Calculated properties

With r²SCAN+rVV10+SOC, we obtain for PoSn [#216] a volume of the unit cell of 380.8 Å³, a number of formula units Z of 4 and a volume per atom of 47.60 Å³. Calculations on Mg4S3Te [#8] with DFT (r2SCAN) yield a unit cell volume (16 atoms) of 402.4 Å³. Calculations on Mg(ClO4)2 [P21/c] with DFT (r2SCAN) yield a volume of the unit cell (Z = 2) of 282.9 Å³. With optPBE-vdW, we obtain for Ba3FeSn2O9 [P-3m1] a unit cell volume of 209.9 Å³ and a number of atoms in the cell of 15. With DFT (LDA), we obtain for As5Ga6P [#156] a cell volume of 259.5 Å³, a number of atoms in the cell of 12 and a volume per atom of 21.63 Å³. Calculations on Co4Ge3Si [#8] with DFT (PBEsol) yield a unit-cell volume of 200.7 Å³ and a number of atoms in the cell of 16. Calculations on BaGeLi2S4 [#121] with r²SCAN+rVV10 yield a unit-cell volume (16 atoms) of 356.0 Å³. With PET-OMAD-S+D3(BJ) (machine-learned potential), we obtain for BrMg2P [#187] a volume of the conventional unit cell of 93.35 Å³, a number of formula units Z of 1 and a volume per atom of 23.34 Å³. Calculations on AlGaS6Sc2 [#160] with HSE06+D3 yield a unit cell volume (hexagonal axes, 30 atoms) of 610.5 Å³ and a volume per atom of 20.35 Å³. With r²SCAN+U, we obtain for Fe4O5 [Cmcm] a unit cell volume of 361.4 Å³, a number of formula units Z of 4 and a volume per atom of 10.04 Å³. With DFT (PBEsol), we obtain for H2Pb [#92] a unit cell volume of 190.7 Å³ and a number of atoms in the cell of 12. With DFT (PBE), we obtain for B3N2P [#44] a cell volume V of 93.32 Å³ and a number of atoms in the cell of 12. With DFT (r2SCAN), we obtain for CuNiZr4 [#97] a unit cell volume of 223.7 Å³, a number of formula units Z of 2 and a volume per atom of 18.64 Å³. Calculations on CuGe2SnTe5 [#156] with optB88-vdW yield a unit cell volume of 263.8 Å³, a number of atoms in the cell of 9 and a volume per atom of 29.31 Å³. Calculations on Ni3S2 [#155] with DFT (PBE) yield a cell volume V (hexagonal axes) of 202.3 Å³, a number of atoms in the cell of 15 and a volume per atom of 13.49 Å³. Calculations on La2O2Se [#164] with r²SCAN+rVV10 yield a unit cell volume (Z = 1) of 103.0 Å³. With DFT (PBE), we obtain for Cd5Se6Zn [#12] a cell volume V (Z = 2) of 571.8 Å³ and a volume per atom of 23.82 Å³. With DFT (r2SCAN), we obtain for orthorhombic PtSi [#62] a unit cell volume (Z = 4) of 120.6 Å³. Calculations on Li2Ni3P2Sr3 [#166] with DFT (r2SCAN) yield a volume of the unit cell (hexagonal axes, 30 atoms) of 609.3 Å³. Calculations on B2CdCrF8 [#2] with r²SCAN+rVV10 yield a conventional cell volume (12 atoms) of 171.5 Å³. Calculations on GaTh [#221] with rVV10+SOC yield a unit cell volume of 51.93 Å³, a number of formula units Z of 1 and a volume per atom of 25.97 Å³. Calculations on AlCo2Rh [#123] with r²SCAN+rVV10 yield a unit cell volume of 49.54 Å³ and a number of atoms in the cell of 4. With DFT (r2SCAN), we obtain for FeMn4Ni15 [#123] a unit cell volume of 222.0 Å³ and a number of atoms in the cell of 20. Calculations on EuZn3 [#225] with DFT (PBEsol) yield a cell volume V of 290.6 Å³ and a number of atoms in the cell of 16. Calculations on Al2AsB6P7 [#156] with GFN1-xTB (tight binding) yield a unit cell volume (Z = 1) of 227.6 Å³. With r²SCAN+rVV10, we obtain for BiPTa7 [#59] a volume of the unit cell (Z = 2) of 340.0 Å³ and a volume per atom of 18.89 Å³. With DFT (LDA), we obtain for Ba2O6SeSr [#225] a volume of the unit cell (40 atoms) of 565.6 Å³. Calculations on CaCdPd [#62] with DFT (r2SCAN) yield a volume of the unit cell (12 atoms) of 267.7 Å³ and a volume per atom of 22.31 Å³. Calculations on Ba2PbSrO4 [P4/mmm] with r²SCAN+rVV10 yield a unit cell volume of 152.8 Å³ and a number of formula units Z of 1. Calculations on BiLaO4Th2 [#129] with hybrid DFT (HSE06) yield a cell volume (16 atoms) of 304.3 Å³ and a volume per atom of 19.02 Å³. Calculations on BiLaNa2S2Se2 [#10] with optB88-vdW yield a volume of the unit cell of 213.5 Å³ and a number of atoms in the cell of 8. With DFT (r2SCAN), we obtain for F2IrO2 [#43] a volume of the conventional unit cell (40 atoms) of 472.4 Å³ and a volume per atom of 11.81 Å³.